1. RbNaMoS4 in P21/m: r2SCAN+rVV10 shifted to the HSE06 gap calculated E<sub>onset</sub> − E<sub>g</sub> 0.30 eV, photon energy hν at the 10 per micron onset of direct absorption 2.60 eV, direct contribution to the absorption coefficient at 589 nm 0.00 per μm, η<sub>max</sub> of an ideal 0.5 μm thick solar cell (direct transitions only) 12.1 %
2. ZnEuSbF in P4/nmm: r2SCAN meta-GGA calculated bandgap energy 0.00 eV
3. PbFeSe<sub>2</sub>O<sub>8</sub> in C2/m: r2SCAN+U energy separation to the next valence band of the same spin 1.25 eV
4. amorphous Se<sub>55</sub>As<sub>24</sub>Sb<sub>15</sub>Ge<sub>6</sub>: r2SCAN+D3 (remark: a learned potential made the glass) formation energy -0.0965 eV atom⁻¹
5. AlGeO<sub>3</sub> in P-31m: DFT (PBEsol) enthalpy of formation -2.32 eV atom⁻¹
6. Ga<sub>7</sub>BN<sub>8</sub> in Cm, Fe<sub>Ga</sub> center: r2SCAN, against HSE06's band edges donor level below the CBM 2.78 eV, E<sub>A</sub> − E<sub>V</sub> 2.62 eV, trap depth of the deepest defect level, relative to the nearest band edge 0.77 eV
7. Ag6ZnF8 in R-3: r2SCAN meta-GGA modulus of elasticity in shear 15.7 GPa, Young's modulus (Y) 44.2 GPa, Poisson's ratio σ 0.41, D<sub>calc</sub> 6.99 g cm⁻³, bulk modulus (K) 77.3 GPa, Ranganathan–Ostoja-Starzewski anisotropy index 0.69
8. Hf2Pd in I4/mmm: r2SCAN meta-GGA average volume of hafnium atoms by Bader partitioning 17.1 Å³, average volume of palladium atoms by Bader partitioning 22.3 Å³